| compound | space group | theory | avg. Bader charge (K) [e] | avg. Bader charge (Pt) [e] | avg. Bader charge (H) [e] |
|---|---|---|---|---|---|
| tetragonal K<sub>2</sub>PtH<sub>4</sub> | P4<sub>2</sub>/mnm | DFT-r2SCAN | 0.82 | -0.25 | -0.35 |